Ca₂NbO₃N in Cmc2₁ by r2SCAN meta-GGA -> Pugh ratio (K/G) 2.22, compressional wave velocity 6.75 km s⁻¹, transverse wave speed c_T 3.58 km s⁻¹, Debye-averaged speed of sound 4.00 km s⁻¹, Debye characteristic temperature 493 K, minimum lattice thermal conductivity 1.3 W/(m·K)
Sr2InNbO6 in P21/c by r2SCAN meta-GGA -> Pugh ratio (K/G) 2.02, compressional wave velocity 6.67 km s⁻¹, transverse wave speed c_T 3.64 km s⁻¹, Debye-averaged speed of sound 4.06 km s⁻¹, Debye characteristic temperature 508 K, minimum lattice thermal conductivity 1.4 W/(m·K)
Nb₂Cr₃Si in R3̄m by r2SCAN meta-GGA (remark: metallic, and in good metals electrons carry most of the heat) -> Pugh ratio (K/G) 1.94, compressional wave velocity 7.33 km s⁻¹, transverse wave speed c_T 4.06 km s⁻¹, Debye-averaged speed of sound 4.52 km s⁻¹, Debye characteristic temperature 562 K, minimum lattice thermal conductivity 1.5 W/(m·K)
Sn₃SeS₃ in Cmcm by r2SCAN+rVV10 (remark: metallic, and in good metals electrons carry most of the heat) -> Pugh ratio (K/G) 2.12, compressional wave velocity 3.79 km s⁻¹, transverse wave speed c_T 2.04 km s⁻¹, Debye-averaged speed of sound 2.28 km s⁻¹, Debye characteristic temperature 233 K, minimum lattice thermal conductivity 0.51 W/(m·K)
Pt₂Cu₅Au₂ in C2/m by r2SCAN meta-GGA (remark: metallic, and in good metals electrons carry most of the heat) -> Pugh ratio (K/G) 3.64, compressional wave velocity 4.10 km s⁻¹, transverse wave speed c_T 1.84 km s⁻¹, Debye-averaged speed of sound 2.07 km s⁻¹, Debye characteristic temperature 258 K, minimum lattice thermal conductivity 0.76 W/(m·K)
Zr₂Mn₂Si₂C in C2/m by r2SCAN meta-GGA (remark: metallic, and in good metals electrons carry most of the heat) -> Pugh ratio (K/G) 1.54, compressional wave velocity 7.00 km s⁻¹, transverse wave speed c_T 4.13 km s⁻¹, Debye-averaged speed of sound 4.58 km s⁻¹, Debye characteristic temperature 564 K, minimum lattice thermal conductivity 1.5 W/(m·K)
MnBe₂ in P6₃/mmc by r2SCAN meta-GGA (remark: metallic, and in good metals electrons carry most of the heat) -> Pugh ratio (K/G) 0.67, compressional wave velocity 8.45 km s⁻¹, transverse wave speed c_T 5.96 km s⁻¹, Debye-averaged speed of sound 6.47 km s⁻¹, Debye characteristic temperature 914 K, minimum lattice thermal conductivity 2.6 W/(m·K)
Ti₄AlC₂Bi in P6̄m2 by r2SCAN meta-GGA (remark: metallic, and in good metals electrons carry most of the heat) -> Pugh ratio (K/G) 1.51, compressional wave velocity 6.34 km s⁻¹, transverse wave speed c_T 3.76 km s⁻¹, Debye-averaged speed of sound 4.17 km s⁻¹, Debye characteristic temperature 504 K, minimum lattice thermal conductivity 1.3 W/(m·K)
Ba2BiAlS5 in Pnma by r2SCAN+rVV10 -> Pugh ratio (K/G) 1.68, compressional wave velocity 3.72 km s⁻¹, transverse wave speed c_T 2.14 km s⁻¹, Debye-averaged speed of sound 2.38 km s⁻¹, Debye characteristic temperature 237 K, minimum lattice thermal conductivity 0.50 W/(m·K)
BaSrCuAl in R3m by r2SCAN+rVV10 (remark: metallic, and in good metals electrons carry most of the heat) -> Pugh ratio (K/G) 3.57, compressional wave velocity 2.40 km s⁻¹, transverse wave speed c_T 1.08 km s⁻¹, Debye-averaged speed of sound 1.22 km s⁻¹, Debye characteristic temperature 110 K, minimum lattice thermal conductivity 0.23 W/(m·K)
K₂Co(CO₃)₂·4H₂O in P2₁/c by r2SCAN+U+rVV10 -> Pugh ratio (K/G) 3.11, compressional wave velocity 4.48 km s⁻¹, transverse wave speed c_T 2.13 km s⁻¹, Debye-averaged speed of sound 2.39 km s⁻¹, Debye characteristic temperature 331 K, minimum lattice thermal conductivity 1.1 W/(m·K)
α-VTeO₄ in P2₁/c by r2SCAN+U+rVV10 -> Pugh ratio (K/G) 1.41, compressional wave velocity 4.17 km s⁻¹, transverse wave speed c_T 2.52 km s⁻¹, Debye-averaged speed of sound 2.78 km s⁻¹, Debye characteristic temperature 353 K, minimum lattice thermal conductivity 0.93 W/(m·K)